ScSbN (C2/m); r2SCAN+rVV10; total magnetic moment per atom 0.00 Bohr magnetons per atom
CsKLi4Se2S (C2/m); DFT-HSE06; total magnetic moment per atom 0.00 Bohr magnetons per atom
HgCdTe2 (R3m); HSE06+D3; total magnetic moment per atom 0.00 Bohr magnetons per atom
LiAmS2 (R-3m); DFT-r2SCAN; total magnetic moment per atom 1.50 Bohr magnetons per atom
ScNiNO (Pmmm); DFT-r2SCAN; total magnetic moment per atom 0.00 Bohr magnetons per atom
FeCoNi3 (Cmcm); DFT-r2SCAN; total magnetic moment per atom 1.39 Bohr magnetons per atom
Na3Fe2SbO6 (C2/m); r2SCAN+U; total magnetic moment per atom 0.00 Bohr magnetons per atom
Sc6CP2 (P2_1/c); DFT-r2SCAN; total magnetic moment per atom 0.18 Bohr magnetons per atom
TlBiS2 (R-3m); DFT-r2SCAN; total magnetic moment per atom 0.00 Bohr magnetons per atom
NaLaO2 (I41/amd); DFT-r2SCAN; total magnetic moment per atom 0.00 Bohr magnetons per atom
SnIr2O6 (R-3m); r2SCAN+rVV10 (remark: the magnetic order is undecided); total magnetic moment per atom 0.12 Bohr magnetons per atom
MgNi3O4 (Pm-3m); DFT-r2SCAN; total magnetic moment per atom 0.00 Bohr magnetons per atom